DFT results

In8ZrRu(BO3)10 in P1
functional: DFT (r2SCAN)
unit cell volume (Z = 1): 520.5 Å³

Sb2WO6 in C2/m
functional: DFT-PBEsol
conventional cell volume: 493.8 Å³
number of formula units Z: 4

ZrO2 in C2/m
functional: SevenNet-l3i5 (machine-learned potential)
unit cell volume: 369.2 Å³
number of formula units Z: 8

CrAlH6 in R-3
functional: DFT-PBEsol
unit cell volume (hexagonal axes): 185.2 Å³
number of atoms in the cell: 24